First-principles data

According to optB88-vdW, rhombohedral C2SiW (space group R3m) has a unit cell volume (hexagonal axes) of 141.2 Å³ and a number of formula units Z of 3.